- BeMgZnTe3 (P3m1): PBEsol (remark: without LO-TO splitting) highest-frequency Γ mode without LO–TO splitting 469 1/cm